At the r2SCAN+rVV10 level, Mn2CrS6 (C2/m) shows a single-layer total magnetization of 8.15 μB per formula unit, an out-of-plane distance between a layer's outermost nuclei of 2.72 Å, an interlayer distance in the bulk crystal of 5.64 Å and a minimum interatomic separation between neighbouring layers of 3.52 Å.